Computed values

crystal  symmetry  functional  result
Be2 O4 Si1  R-3  rVV10  unit cell volume (hexagonal axes) 1144 Å³; number of atoms in the cell 126
Na6 Te5  Imm2  DFT-r2SCAN  unit cell volume (22 atoms) 691.9 Å³